{"compound": "GeCu₂O₄", "space_group": "#70", "system": "+2% biaxial strain in the (110) plane, other dimensions held", "method": "r2SCAN meta-GGA", "lowest optical phonon at the zone centre (negative if imaginary) [cm⁻¹]": 110.7}
{"compound": "InAt₃", "space_group": "#12", "system": "ultrathin sheet, 1 layer", "method": "r2SCAN+D3(BJ)", "cleavage energy [J/m2]": 0.20}
{"compound": "amorphous 49ZnO-22GeO₂-17HfO₂-12SnO₂ (mol%)", "method": "r2SCAN+rVV10", "remark": "a learned potential made the glass", "electronic dielectric constant": 3.90, "static dielectric constant": 13.8}
{"compound": "MgTa2O6", "space_group": "P321", "system": "electrons", "method": "HSE06 + SOC", "Seebeck coefficient at 600 K (doping 1e+18 per cm³) [μV/K]": -720, "Seebeck coefficient at 600 K (doping 1e+19 per cm³) [μV/K]": -522, "Seebeck coefficient at 600 K (doping 1e+20 per cm³) [μV/K]": -324, "Seebeck coefficient at 600 K (doping 1e+21 per cm³) [μV/K]": -135}